Calculated properties

HSE gives SrCaC2O6 [Pmc2_1] a calculated least direct gap of 6.85 eV.
HSE predicts that Al4N3P [Cm] has a hole mass (harmonic mean over directions) of 0.389 m_e.